Computed values

compound  symmetry  theory  resistivity at 300 K of a square wire 8 nm wide [μΩ cm]
Cr₂SiB₂  Cmmm  DFT (PBEsol)  18.5